Task: estimate the HSE06 result for an O monovacancy (VO) in LaSb3O9 [Cmcm] (Wyckoff position 16h (0.2, 0.11, 0.1)) (remark: further charges may be stable).
Answer: ε(2+/0) − E_v 2.36 eV and E_c − ε(2+/0) 1.16 eV

Q: What does r2SCAN give for Se on As's site next to Te on As's site in zinc-blende GaAs [F-43m] (remark: the host may rearrange around Se_As–Te_As(0); at or just beyond a band edge in HSE06)?
A: The ε(2+/0) − E_v is 1.13 eV.

Task: estimate the HSE06 result for a Mg self-interstitial (Mg_i) in collinsite (Ca2Mg(PO4)2·2H2O) (remark: further charges may be stable).
Answer: ε(2+/0) − E_v 4.16 eV and E_c − ε(2+/0) 3.31 eV

Q: What does HSE06 give for Al replacing Si (AlSi) in Na5Pr4Si4O16F [I-4] (remark: 4f levels left out)?
A: The ε(0/−) − E_v is 1.19 eV and the E_c − ε(0/−) is 5.05 eV.

Task: estimate the HSE06 result for N replacing Se (NSe) in InAsSe3 [C2/m] (4i site at (0.43, 0, 0.81)) (remark: further charges may be stable).
Answer: ε(2+/+) − E_v 0.19 eV, E_c − ε(2+/+) 0.69 eV, ε(+/−) − E_v 0.39 eV and E_c − ε(+/−) 0.49 eV

Task: estimate the HSE06 result for Sn replacing Si (SnSi) in O0.4545Hf0.1818Si0.1818N0.1818 glass (arithmetic mean over sites) (remark: this method failed its lab check in oxides; a learned potential made the glass).
Answer: ε(0/−) − E_v 3.21 eV, E_c − ε(0/−) 1.17 eV, ε(−/2−) − E_v 2.17 eV, E_c − ε(−/2−) 2.21 eV, ε(0/2−) − E_v 2.69 eV and E_c − ε(0/2−) 1.69 eV

Task: estimate the HSE06 result for a defect pair of Si replacing Hf and Al replacing Hf (SiHf–AlHf) in polar orthorhombic hafnium oxide [Pca2_1].
Answer: ε(0/−) − E_v 0.98 eV, E_c − ε(0/−) 5.10 eV, ε(−/3−) − E_v 5.18 eV and E_c − ε(−/3−) 0.90 eV

Task: estimate the HSE06 result for a defect pair of interstitial H and Al replacing Ti (H_i–Al_Ti) in tetragonal strontium titanate (remark: sensitive to the host's soft mode; the perfect host can distort, which the reference lacks).
Answer: ε(+/0) − E_v 0.39 eV